Simulation summary

YFeW2O8 (P-1), at 300 K by r2SCAN+U → lattice thermal conductivity 2.7 W/(m K), isotopically pure lattice thermal conductivity 2.7 W/(m K), lattice thermal conductivity in 100 nm grains 2.2 W/(m K), lattice thermal diffusivity 1.0 mm²/s, isochoric heat capacity 2.61 MJ/(m³ K), heat capacity weighted anharmonic linewidth percent of frequency 2.4
MgZn2F6 (P-31m), at 600 kelvin by r2SCAN → lattice thermal conductivity (a) 3.1 W/(m K), lattice thermal conductivity (b) 3.1 W/(m K), lattice thermal conductivity (c) 3.0 W/(m K)
FeAl6 (Cmcm), at 600 kelvin by r2SCAN (remark: metallic, and in good metals electrons carry most of the heat; by r2SCAN, their part is 18 W/(m K) at 300 K; the lattice part leaves out scattering by electrons, so may be too high) → lattice thermal conductivity 2.3 W/(m K), isotopically pure lattice thermal conductivity 2.3 W/(m K), lattice thermal conductivity in 100 nm grains 2.1 W/(m K), lattice thermal diffusivity 0.84 mm²/s, isochoric heat capacity 2.73 MJ/(m³ K), heat capacity weighted anharmonic linewidth percent of frequency 5.3
FeV2O6 (C2/m), at 300 kelvin by r2SCAN+U → lattice thermal conductivity 4.6 W/(m K), isotopically pure lattice thermal conductivity 4.6 W/(m K), lattice thermal conductivity in 100 nm grains 3.9 W/(m K), lattice thermal diffusivity 1.7 mm²/s, isochoric heat capacity 2.68 MJ/(m³ K), heat capacity weighted anharmonic linewidth percent of frequency 3.3
BaCrS2 (P4/nmm), at 300 kelvin by r2SCAN → lattice thermal conductivity 3.2 W/(m K), isotopically pure lattice thermal conductivity 3.3 W/(m K), lattice thermal conductivity in 100 nm grains 2.5 W/(m K), lattice thermal diffusivity 2.0 mm²/s, isochoric heat capacity 1.59 MJ/(m³ K), heat capacity weighted anharmonic linewidth percent of frequency 2.2
K2LiMnO4 (C2/m), at 300 K by r2SCAN+U → lattice thermal conductivity (a) 1.6 W/(m K), lattice thermal conductivity (b) 1.3 W/(m K), lattice thermal conductivity (c) 1.2 W/(m K)
CuInSe2 (I-42m), at 300 K by r2SCAN+rVV10 → lattice thermal conductivity (a) 2.8 W/(m K), lattice thermal conductivity (b) 2.8 W/(m K), lattice thermal conductivity (c) 0.78 W/(m K) [expt.: CuInSe2 (I-42d): thermal conductivity 3.7 W/(m K) (298 K); CuInSe2 (chalcopyrite, I-42d): thermal conductivity 3.7 W/(m K) (300 K)]
MgSc2SnO6 (R3), at 300 K by r2SCAN → lattice thermal conductivity (a) 11 W/(m K), lattice thermal conductivity (b) 11 W/(m K), lattice thermal conductivity (c) 11 W/(m K)